First-principles data

1T-HfS2 in P-3m1, trigonal, calculated at 300 K / r2SCAN+rVV10 / median group velocity of heat-carrying phonons along the direction of lowest thermal conductivity: 1.4 km s⁻¹ / median relaxation time τ of the heat carriers in the most thermally resistive direction: 81 ps
K2AlF5 in P4/mmm, tetragonal, electrons as charge carriers / HSE06 + spin-orbit coupling / thermopower at room temperature for a doping level of 1e+18 cm⁻³: -437 μV K⁻¹ / thermopower at room temperature for a doping level of 1e+19 cm⁻³: -243 μV K⁻¹ / thermopower at room temperature for a doping level of 1e+20 cm⁻³: -86 μV K⁻¹
ZrZnGa in Pnma, orthorhombic / DFT (r2SCAN) / magnitude of e²qQ/h at the Zn site: 9.02 MHz / highest ν_NQR(Zn): 2.70 MHz / Vzz at the Ga nucleus: 4.51 ×10²¹ V/m² / η of the EFG at Ga: 0.01 / magnitude of e²qQ/h at the Ga site: 18.7 MHz / highest ν_NQR(Ga): 9.33 MHz
Rb2TbTmTe4 in P2/m, monoclinic / r2SCAN+rVV10 / volume: 36.3 Å^3/atom
Mg4Zn2S3Te3 in P3m1, trigonal, P = 3 GPa / SCAN / theoretical Eg: 2.04 eV
Ca4SnP in P4/mmm, tetragonal / DFT (r2SCAN) / Vzz at the P nucleus: -0.51 ×10²¹ V/m² / η of the EFG at P: 0.00
LaY2Co2 in C2/c, monoclinic / DFT (r2SCAN) / stiffness coefficient c46: -8.5 GPa
AuAgIn2 in P3m1, trigonal / WC (remark: doubtful: it includes the strain energy of another functional's geometry) / heat of formation: 0.02 eV/atom
Y6SiAs2Se3 in C2/m, monoclinic / DFT (r2SCAN) / unit cell dimension a: 17.93 Å / lattice parameter b: 4.099 Å / cell length c: 8.242 Å
Mg4Zn2Ga5 in P2/m, monoclinic / DFT (r2SCAN) / density of states at the Fermi energy: 0.32 per eV per atom
YRh2P2 in P4/nmm, tetragonal / DFT (r2SCAN) / elastic shear modulus: 61.6 GPa / elastic modulus (E): 165 GPa / Poisson's ratio: 0.34 / volumetric mass density: 7.45 g cm⁻³ / hydrostatic bulk modulus: 175 GPa / universal anisotropy index A^U: 0.15
Ag2ZnSnS4 in I-4 / r2SCAN + spin-orbit coupling (remark: The undoped crystal's own electrons and holes change the coefficient by 10 μV/K or more up to 10¹⁸ per cm³ at 900 K, and the second set's often at heavier doping and lower temperature too. Those values hang on the gap, and on giving electrons and holes the same relaxation time. r2SCAN usually makes a gap too narrow. HSE06 gives these bands a gap of 1.63 eV) / intrinsic conductivity per unit relaxation time (σ/τ) at T = 600 K: 0.00042 ×10¹⁸ per Ω m s / intrinsic conductivity per unit relaxation time (σ/τ) at T = 900 K: 0.018 ×10¹⁸ per Ω m s